Simulation summary

We ran DFT-r2SCAN on RbHf2Se6 (Immm) and found that its M_tot per f.u. is 0.00 Bohr magnetons.